Simulation summary

Cu₂(AsO₄)Cl (P2₁/m) by DFT-r2SCAN -> distance to the convex hull 34 meV per atom, cohesive energy per atom 3.90 eV/atom, density 4.46 g cm⁻³
KCe₂Cl₆ (C2/c) by r2SCAN+U -> distance to the convex hull 0.0 meV per atom, density 2.95 g cm⁻³
KIn(TeO₃)₂ (Pnma) by DFT-r2SCAN -> distance to the convex hull 0.0 meV per atom, cohesive energy per atom 3.98 eV/atom, density 5.15 g cm⁻³, DFT+SOC formation energy -1.481 eV/atom
Li₃LaBi₂S₆ (C2/m) by DFT-r2SCAN -> distance to the convex hull 19 meV per atom, cohesive energy per atom 3.85 eV/atom, density 4.79 g cm⁻³, DFT+SOC formation energy -1.206 eV/atom
K₂CaThTe₄ (P2/m) by r2SCAN+rVV10 -> distance to the convex hull 4 meV per atom, cohesive energy per atom 4.13 eV/atom, density 4.86 g cm⁻³, DFT+SOC formation energy -1.576 eV/atom
Na₂Mg₂FeH₈ (Pbam) by DFT-r2SCAN -> distance to the convex hull 0.0 meV per atom, cohesive energy per atom 2.54 eV/atom, density 2.08 g cm⁻³
Rb₄PbCu₃F₁₂ (Im3̄m) by r2SCAN+U -> distance to the convex hull 45 meV per atom, density 5.20 g cm⁻³, DFT+SOC formation energy -2.425 eV/atom
FrTl3Cl4 (Cmmm) by r2SCAN+rVV10 -> distance to the convex hull 60 meV per atom, density 5.80 g cm⁻³, DFT+SOC formation energy -1.351 eV/atom
La₇GaCl₁₂ (R3̄) by r2SCAN+rVV10 -> distance to the convex hull 69 meV per atom, cohesive energy per atom 4.75 eV/atom, density 3.99 g cm⁻³
RaSr₃Mn₄O₁₂ (P6̄m2) by r2SCAN+U -> distance to the convex hull 41 meV per atom, density 6.15 g cm⁻³, DFT+SOC formation energy -2.494 eV/atom
CsTl₃F₆ (P2₁/c) by DFT-r2SCAN -> distance to the convex hull 17 meV per atom, cohesive energy per atom 3.42 eV/atom, density 6.61 g cm⁻³, DFT+SOC formation energy -2.146 eV/atom
BaSrPdCu (R3m) by r2SCAN+rVV10 -> distance to the convex hull 25 meV per atom, cohesive energy per atom 3.49 eV/atom, density 4.85 g cm⁻³